compound; space group; method; result
rhombohedral RhBO3; R-3c; DFT (PBE); "volume of the conventional unit cell (hexagonal axes, Z = 6) 277.2 Å³; volume per atom 9.240 Å³"
3R-InCuO2; -; PET-OMat-S+D3(BJ) (machine-learned potential); "volume of the conventional unit cell (hexagonal axes) 166.9 Å³; number of atoms in the cell 12"
rhombohedral Sc2S2Te; R3m; DFT (LDA); "volume of the conventional unit cell (hexagonal axes, Z = 3) 323.2 Å³; volume per atom 21.54 Å³"
orthorhombic ZnCoHf; Cmcm; r2SCAN+SOC; "volume of the conventional unit cell 177.4 Å³; number of formula units Z 4; volume per atom 14.78 Å³"
cubic PAuF6; Fm-3m; SevenNet-l3i5 (machine-learned potential); "volume of the conventional unit cell 591.6 Å³; number of atoms in the cell 32; volume per atom 18.49 Å³"
orthorhombic ScGe; Cmcm; DFT (r2SCAN); volume of the conventional unit cell (8 atoms) 152.5 Å³
Rh4NiIrAl6; I4/mmm; hybrid DFT (HSE06); "volume of the conventional unit cell 311.2 Å³; number of atoms in the cell 24"
rhombohedral ZnSe; R3m; MACE-MPA-0 (machine-learned potential); "volume of the conventional unit cell (hexagonal axes) 855.6 Å³; number of formula units Z 18"
tetragonal Zr2HfN3; I4/mmm; DFT (r2SCAN); "volume of the conventional unit cell (12 atoms) 142.9 Å³; volume per atom 11.91 Å³"
K2BrI; P4/mmm; BLYP; "volume of the conventional unit cell 177.8 Å³; number of formula units Z 1"
CuAu-ordered InAgSe2; -; r2SCAN+rVV10; "volume of the conventional unit cell (Z = 1) 110.2 Å³; volume per atom 27.54 Å³"
hexagonal AlMgY; P-62m; DFT (r2SCAN); "volume of the conventional unit cell (Z = 3) 212.9 Å³; volume per atom 23.66 Å³"